crystal; space group; method; remark; result
orthorhombic ScOCl; Pmmn, orthorhombic; LDA; -; "volume of the unit cell 104.0 Å³; number of formula units Z 2"
wurtzite AlAs; P6_3mc, hexagonal; r²SCAN+D4; -; "volume of the unit cell 90.63 Å³; number of atoms in the cell 4"
trigonal Nb4W3Mo2; P-3m1, trigonal; PBEsol; -; "volume of the unit cell (9 atoms) 146.9 Å³; volume per atom 16.32 Å³"
monoclinic Nb3Fe; C2/m, monoclinic; r2SCAN; doubtful; "volume of the unit cell 131.3 Å³; number of formula units Z 2; volume per atom 16.41 Å³"
tetragonal BaPbRu2O6; P4_2/mcm, tetragonal; PBE; -; "volume of the unit cell 260.6 Å³; number of atoms in the cell 20"
monoclinic AgAl4; C2/m, monoclinic; rVV10; -; volume of the unit cell (Z = 2) 168.4 Å³
Ti; Fm-3m; LDA; -; volume of the unit cell (4 atoms) 63.85 Å³
monoclinic Ru3Al5; P2/m, monoclinic; r2SCAN; -; "volume of the unit cell 122.8 Å³; number of formula units Z 1"
orthorhombic Hf2Sb; Fmmm, orthorhombic; PET-MAD-S 1.6 (machine-learned potential); -; "volume of the unit cell 525.9 Å³; number of atoms in the cell 24"
triclinic Sr7Hg8CdS16; P-1, triclinic; HSEsol; -; volume of the unit cell (Z = 1) 849.6 Å³
monoclinic Cs2Be17FeHf18Te18; C2, monoclinic; r²SCAN+rVV10; -; "volume of the unit cell 2794 Å³; number of atoms in the cell 112"
Ba3Ge4Te; Pnma; r²SCAN+rVV10; -; volume of the unit cell (32 atoms) 1099 Å³
rhombohedral ordered In0.8Al0.2P0.4As0.6; R3m, rhombohedral; PET-OMat-S (machine-learned potential); -; volume of the unit cell (hexagonal axes, 30 atoms) 812.4 Å³
rhombohedral Al2AsSb; R3m, rhombohedral; PBEsol; -; "volume of the unit cell (hexagonal axes) 312.5 Å³; number of formula units Z 3"
α-Sn; -; PBEsol; -; "volume of the unit cell (8 atoms) 279.3 Å³; volume per atom 34.91 Å³"
tetragonal TiNb; P4/nmm, tetragonal; PBEsol; -; "volume of the unit cell 68.00 Å³; number of atoms in the cell 4; volume per atom 17.00 Å³"
orthorhombic ordered KCaI2.5Br0.5; Amm2, orthorhombic; mBEEF; -; volume of the unit cell (20 atoms) 816.6 Å³
rhombohedral KBO2; R-3c, rhombohedral; r2SCAN; -; volume of the unit cell (hexagonal axes, 72 atoms) 1020 Å³
monoclinic Na2CaNpCl8; P2/m, monoclinic; r²SCAN+rVV10; -; "volume of the unit cell 328.1 Å³; number of formula units Z 1; volume per atom 27.34 Å³"
monoclinic ScCrO4Cl; C2/m, monoclinic; r2SCAN; -; volume of the unit cell (28 atoms) 398.2 Å³
rhombohedral RuFe3C4; R3, rhombohedral; PET-OMat-S (machine-learned potential); -; "volume of the unit cell (hexagonal axes) 212.9 Å³; number of formula units Z 3; volume per atom 8.871 Å³"
tetragonal Mn2RuAl3; P4/mmm, tetragonal; r2SCAN; doubtful; "volume of the unit cell (6 atoms) 81.50 Å³; volume per atom 13.58 Å³"
rhombohedral Ti3V2CN4; R3m, rhombohedral; PBEsol; -; "volume of the unit cell (hexagonal axes) 270.7 Å³; number of atoms in the cell 30"
tetragonal Li3AgBe4P4; I4mm, tetragonal; PET-OMat-S (machine-learned potential); -; "volume of the unit cell (Z = 2) 322.2 Å³; volume per atom 13.43 Å³"
monoclinic NbTi5C6; C2/m, monoclinic; PBEsol; -; "volume of the unit cell 242.2 Å³; number of atoms in the cell 24"
K15Pb2; I4/mmm; r2SCAN; -; "volume of the unit cell (Z = 2) 2258 Å³; volume per atom 66.42 Å³"
ZnInTe; P3m1; r²SCAN+rVV10; -; "volume of the unit cell 432.8 Å³; number of atoms in the cell 15"
CO2; P42/mnm; HSE06+D3; doubtful: two programs disagree under rVV10; "volume of the unit cell 90.61 Å³; number of formula units Z 2; volume per atom 15.10 Å³"
tetragonal Cs3In4Ga4Sn; I-4m2, tetragonal; r2SCAN; -; "volume of the unit cell 780.2 Å³; number of formula units Z 2"
rhombohedral Mg3Sb2O8; R-3m, rhombohedral; PBEsol; -; "volume of the unit cell (hexagonal axes) 466.9 Å³; number of formula units Z 3"
AlIn2Se3; P1; r²SCAN+D3(BJ); -; volume of the unit cell (12 atoms) 334.7 Å³
cubic PbZrS3; Pm-3m, cubic; PBEsol; -; "volume of the unit cell 120.4 Å³; number of formula units Z 1; volume per atom 24.08 Å³"